First-principles data

famatinite-type Ga3InP4 / GLLB-SC / computed bandgap: 2.3 eV
LAO (LaAlO3) (Imma), temperature: 300 / r2SCAN / four-phonon scattering fraction for heat-carrying modes at 300 K from the Boltzmann transport equation with r2SCAN: 9 % / phonon mean-free-path at a normalised accumulated thermal conductivity of 0.5 at 300 K (Peierls–Boltzmann equation, r²SCAN): 4.6 nm
tungsten dioxydiiodide (WO2I2) (Imm2) / r²SCAN+rVV10 / volume: 25 Å³/atom
rock-salt titanium nitride, +0.8% uniaxial strain parallel to [111] / PBEsol / lowest optical phonon frequency at Γ (imaginary shown as negative): 529.6 cm^-1 / e-ph resistivity at 300 K (I ∥ ab): 14.40 μΩ cm / c-axis electron-phonon resistivity at 300 K: 14.74 μΩ cm / total EPC strength λ: 0.679 / electron mean free path (EMFP) at 300 K: 4.263 nm; vs expt.: unstrained TiN (Fm-3m): resistivity = 25 μΩ cm (bulk); unstrained TiN (rock-salt, Fm-3m): resistivity = 25 μΩ cm
Na3NbO8 (I-42m) / r2SCAN / net magnetic moment μ: 0.0 μ_B/atom
NbFePb2O6 (Amm2) / r²SCAN+U / ρ: 8.32 g/cc / formation energy ΔEcp relative to the most competing phases: 15 meV/atom; vs expt.: PbNb0.5Fe0.5O3 (alloy, rhombohedral perovskite, R3m): density = 8.47 g/cm³ (ceramic, 298 K, X-ray density, X-ray diffraction)
BiNdBa2O6 (P21/c) / r2SCAN / ρ: 7.19 g/cc / formation energy ΔEcp relative to the most competing phases: -70 meV/atom
hexagonal Laves phase Ir2Mg / PBEsol / superconducting coherence length in the clean limit: 205 nm / λ⟨ω²⟩: 121 meV² / relative spread of the superconducting gap Δk across the Fermi surface: 62 % / defect-free London length λL: 56 nm / logarithmic average phonon frequency ω_log: 11.9 meV
Zn3FeTeSe3 (Pmm2) / r2SCAN / net magnetic moment μ: 0.0 μ_B/atom
palladium bromide (PdBr2) (Pnnm) / r²SCAN+rVV10 / frequency of the highest optical mode at q = 0 neglecting LO–TO splitting: 241 cm^-1 / position of the strongest Raman peak: 172 cm^-1 / differential Raman cross-section per unit volume of the most intense peak above 50 cm⁻¹: 102652 10⁻⁹ per cm and steradian / differential Raman cross-section per unit volume summed over all non-LO lines above 50 cm⁻¹: 124570 10⁻⁹ per cm and steradian / Raman peak area ratio A_strongest/A_total for non-LO modes above 50 cm⁻¹: 82 %
BiScTe3 (C2/m) / r²SCAN+rVV10 / formation energy from the elements: -0.8 eV/atom
KScS2O8 (C2) / PBE0 / computed bandgap: 6.6 eV